Computed values

- CrRuF6 (R-3): r2SCAN+U Vzz(Cr) -0.081 ×10²¹ V/m², EFG asymmetry (Cr) 0.00, magnitude of e²qQ/h at the Cr site 0.293 MHz, frequency of the uppermost Cr NQR line 0.146 MHz, Vzz(Ru) 19.7 ×10²¹ V/m², EFG asymmetry (Ru) 0.00
- AgCr(PO4)2 (P-1): r2SCAN+U Vzz(Ag) 4.01 ×10²¹ V/m², EFG asymmetry (Ag) 0.77, Vzz(Cr) 5.41 ×10²¹ V/m², EFG asymmetry (Cr) 0.75, magnitude of e²qQ/h at the Cr site 19.6 MHz, frequency of the uppermost Cr NQR line 10.7 MHz
- La3AuN (Cmcm): r2SCAN+rVV10 Vzz(N) 0.10 ×10²¹ V/m², EFG asymmetry (N) 0.41, magnitude of e²qQ/h at the N site 0.051 MHz, frequency of the uppermost N NQR line 0.043 MHz
- HgSnF6 (R-3): DFT-r2SCAN Vzz(Sn) -1.61 ×10²¹ V/m², EFG asymmetry (Sn) 0.00, Vzz(F) 13.2 ×10²¹ V/m², EFG asymmetry (F) 0.29
- CsPb2PdBr8 (P-1): r2SCAN+rVV10 Vzz(Cs) 5.25 ×10²¹ V/m², EFG asymmetry (Cs) 0.88, magnitude of e²qQ/h at the Cs site 0.436 MHz, frequency of the uppermost Cs NQR line 0.086 MHz, Vzz(Pb) 13.8 ×10²¹ V/m², EFG asymmetry (Pb) 0.91
- NbPdCu2 (Pmmn): DFT-r2SCAN Vzz(Nb) 3.95 ×10²¹ V/m², EFG asymmetry (Nb) 0.62, magnitude of e²qQ/h at the Nb site 30.5 MHz, frequency of the uppermost Nb NQR line 4.93 MHz, Vzz(Pd) 4.23 ×10²¹ V/m², EFG asymmetry (Pd) 0.37
- YMg14Al (Amm2): DFT-r2SCAN Vzz(Y) 3.60 ×10²¹ V/m², EFG asymmetry (Y) 0.72, Vzz(Al) -2.79 ×10²¹ V/m², EFG asymmetry (Al) 0.06, magnitude of e²qQ/h at the Al site 9.87 MHz, frequency of the uppermost Al NQR line 2.96 MHz
- LaCeAl2O6 (R32): r2SCAN+U Vzz(La) 2.86 ×10²¹ V/m², EFG asymmetry (La) 0.86, magnitude of e²qQ/h at the La site 14.2 MHz, frequency of the uppermost La NQR line 2.81 MHz, Vzz(Al) 0.063 ×10²¹ V/m², EFG asymmetry (Al) 0.31
- NaCaPaS4 (Imma): r2SCAN+rVV10 Vzz(Na) -0.25 ×10²¹ V/m², EFG asymmetry (Na) 0.47, magnitude of e²qQ/h at the Na site 0.630 MHz, frequency of the uppermost Na NQR line 0.327 MHz, Vzz(Ca) 1.49 ×10²¹ V/m², EFG asymmetry (Ca) 0.78
- γ-MnSe: DFT-r2SCAN Vzz(Mn) 0.183 ×10²¹ V/m², EFG asymmetry (Mn) 0.22, magnitude of e²qQ/h at the Mn site 1.46 MHz, frequency of the uppermost Mn NQR line 0.435 MHz, Vzz(Se) 0.187 ×10²¹ V/m², EFG asymmetry (Se) 0.60
- BaCaLa2In4 (R-3m): DFT-r2SCAN Vzz(Ba) -1.17 ×10²¹ V/m², EFG asymmetry (Ba) 0.00, magnitude of e²qQ/h at the Ba site 6.67 MHz, frequency of the uppermost Ba NQR line 3.33 MHz, Vzz(Ca) 0.11 ×10²¹ V/m², EFG asymmetry (Ca) 0.00
- LiTiSn(PO4)3 (R3c): DFT-r2SCAN Vzz(Li) 0.016 ×10²¹ V/m², EFG asymmetry (Li) 0.00, magnitude of e²qQ/h at the Li site 0.016 MHz, frequency of the uppermost Li NQR line 0.008 MHz, Vzz(Ti) -0.43 ×10²¹ V/m², EFG asymmetry (Ti) 0.00
- Mn2Au (I4/mmm): DFT-r2SCAN Vzz(Mn) -1.51 ×10²¹ V/m², EFG asymmetry (Mn) 0.00, magnitude of e²qQ/h at the Mn site 12.0 MHz, frequency of the uppermost Mn NQR line 3.61 MHz
- Ba4OBr6 (P6_3mc): r2SCAN+rVV10 Vzz(O) 0.66 ×10²¹ V/m², EFG asymmetry (O) 0.00, magnitude of e²qQ/h at the O site 0.408 MHz, frequency of the uppermost O NQR line 0.123 MHz
- Y5P4Te (Immm): DFT-r2SCAN Vzz(Te) -7.48 ×10²¹ V/m², EFG asymmetry (Te) 0.40
- KTlBeCl4 (P2_1/m): r2SCAN+rVV10 Vzz(Be) 0.06 ×10²¹ V/m², EFG asymmetry (Be) 0.30, magnitude of e²qQ/h at the Be site 0.077 MHz, frequency of the uppermost Be NQR line 0.039 MHz
- Sr2GaTiO6 (Fm-3m): DFT-r2SCAN Vzz(Sr) 0.00 ×10²¹ V/m², Vzz(Ga) 0.00 ×10²¹ V/m², Vzz(Ti) 0.00 ×10²¹ V/m², Vzz(O) 1.69 ×10²¹ V/m², EFG asymmetry (O) 0.00, magnitude of e²qQ/h at the O site 1.05 MHz
- BaCa2AgF8 (P-1): DFT-r2SCAN Vzz(Ag) -14.5 ×10²¹ V/m², EFG asymmetry (Ag) 0.59, Vzz(Ba) -8.19 ×10²¹ V/m², EFG asymmetry (Ba) 0.29, magnitude of e²qQ/h at the Ba site 46.8 MHz, frequency of the uppermost Ba NQR line 23.7 MHz
- Sr3Mn2IrO9 (P-3m1): r2SCAN+U Vzz(Mn) -0.16 ×10²¹ V/m², EFG asymmetry (Mn) 0.00, magnitude of e²qQ/h at the Mn site 1.30 MHz, frequency of the uppermost Mn NQR line 0.390 MHz
- SrPa2Cl11 (I4/mcm): r2SCAN+rVV10 Vzz(Sr) 2.53 ×10²¹ V/m², EFG asymmetry (Sr) 0.00, magnitude of e²qQ/h at the Sr site 18.6 MHz, frequency of the uppermost Sr NQR line 3.11 MHz
- La3Zn9Al2 (Immm): DFT-r2SCAN Vzz(Al) 1.09 ×10²¹ V/m², EFG asymmetry (Al) 0.87, magnitude of e²qQ/h at the Al site 3.85 MHz, frequency of the uppermost Al NQR line 1.04 MHz
- CaPd3Cu2 (P6/mmm): DFT-r2SCAN Vzz(Ca) 1.38 ×10²¹ V/m², EFG asymmetry (Ca) 0.00, magnitude of e²qQ/h at the Ca site 1.37 MHz, frequency of the uppermost Ca NQR line 0.293 MHz, Vzz(Pd) -7.41 ×10²¹ V/m², EFG asymmetry (Pd) 0.70
- Y4GeCSb (Cmcm): DFT-r2SCAN Vzz(Sb) -10.1 ×10²¹ V/m², EFG asymmetry (Sb) 0.12, magnitude of e²qQ/h at the Sb site 133 MHz, frequency of the uppermost Sb NQR line 39.6 MHz
- Mg3Al2 (Cmmm): DFT-r2SCAN Vzz(Al) 1.40 ×10²¹ V/m², EFG asymmetry (Al) 0.54, magnitude of e²qQ/h at the Al site 4.97 MHz, frequency of the uppermost Al NQR line 1.42 MHz
- C6H12Cl4Hg2N4 (Fddd): r2SCAN+rVV10 Vzz(N) -8.16 ×10²¹ V/m², EFG asymmetry (N) 0.02, magnitude of e²qQ/h at the N site 4.03 MHz, frequency of the uppermost N NQR line 3.05 MHz, Vzz(Cl) 18.6 ×10²¹ V/m², EFG asymmetry (Cl) 0.20
- YCu4Co3O12 (Im-3): r2SCAN+U Vzz(Cu) -0.63 ×10²¹ V/m², EFG asymmetry (Cu) 0.00, magnitude of e²qQ/h at the Cu site 3.34 MHz, frequency of the uppermost Cu NQR line 1.67 MHz
- Hf2CSb (R-3m): DFT-r2SCAN Vzz(Hf) 5.27 ×10²¹ V/m², EFG asymmetry (Hf) 0.00, magnitude of e²qQ/h at the Hf site 429 MHz, frequency of the uppermost Hf NQR line 92.0 MHz, Vzz(C) 0.09 ×10²¹ V/m², EFG asymmetry (C) 0.00
- ZnIn5Se8 (F-43m): r2SCAN+rVV10 Vzz(Zn) 0.00 ×10²¹ V/m²
- Sr2MgAsP (Cmc2_1): r2SCAN+rVV10 Vzz(Mg) -1.06 ×10²¹ V/m², EFG asymmetry (Mg) 0.72, magnitude of e²qQ/h at the Mg site 5.09 MHz, frequency of the uppermost Mg NQR line 1.41 MHz, Vzz(As) -7.24 ×10²¹ V/m², EFG asymmetry (As) 0.88
- Ni(PF6)2 (P-1): r2SCAN+U+rVV10 Vzz(Ni) -0.47 ×10²¹ V/m², EFG asymmetry (Ni) 0.96, magnitude of e²qQ/h at the Ni site 1.82 MHz, frequency of the uppermost Ni NQR line 1.04 MHz, Vzz(P) 1.39 ×10²¹ V/m², EFG asymmetry (P) 0.16
- BaTc2F11 (I4/mcm): DFT-r2SCAN Vzz(Ba) 3.87 ×10²¹ V/m², EFG asymmetry (Ba) 0.06, magnitude of e²qQ/h at the Ba site 22.1 MHz, frequency of the uppermost Ba NQR line 11.0 MHz, Vzz(Tc) -12.2 ×10²¹ V/m², EFG asymmetry (Tc) 0.76
- Ba3Cr2TaO9 (Ama2): r2SCAN+U Vzz(Cr) -4.86 ×10²¹ V/m², EFG asymmetry (Cr) 0.28, magnitude of e²qQ/h at the Cr site 17.6 MHz, frequency of the uppermost Cr NQR line 8.92 MHz, Vzz(Ta) 4.19 ×10²¹ V/m², EFG asymmetry (Ta) 0.43